Within DD-RSH-CAM, Si on S's site in SiS2 in P21/c (site 4e at 0.23 0.61 0.51) (remark: further charges may be stable) is found to have a (0/+1) defect level above the top of the valence band of 1.92 eV, a (0/+1) defect level below the bottom of the conduction band of 3.03 eV, a (-1/0) defect level above the top of the valence band of 3.33 eV, a (-1/0) defect level below the bottom of the conduction band of 1.63 eV, a (-2/-1) defect level above the top of the valence band of 4.83 eV and a (-2/-1) defect level below the bottom of the conduction band of 0.13 eV.
Within HSE06, Ho on Ba's site in Ba(PF6)F in P-1 (remark: 4f levels left out) is found to have a (-1/+1) defect level above the top of the valence band of 5.62 eV and a (-1/+1) defect level below the bottom of the conduction band of 3.07 eV.
Within HSE06, the point defect C_i in amorphous Si–N–O (36.4 at.% Si, 18.2 at.% N and 45.5 at.% O) (arithmetic mean over sites) (remark: this method failed its lab check in oxides; a learned potential made the glass; HSE06 spreads holes too much in silica) is found to have a (+1/+2) defect level above the top of the valence band of 1.42 eV, a (+1/+2) defect level below the bottom of the conduction band of 4.03 eV, a (0/+1) defect level above the top of the valence band of 1.33 eV, a (0/+1) defect level below the bottom of the conduction band of 4.13 eV, a (-1/0) defect level above the top of the valence band of 3.78 eV and a (-1/0) defect level below the bottom of the conduction band of 1.67 eV.
Ti vacancy in tetragonal BaTiO3 in P4mm was studied in HSE06 (remark: By its imaginary polar vibration the perfect crystal would distort at 0 K, and these numbers are for the undistorted form), where its (-4/+1) defect level above the top of the valence band equals 0.96 eV and its (-4/+1) defect level below the bottom of the conduction band equals 2.39 eV.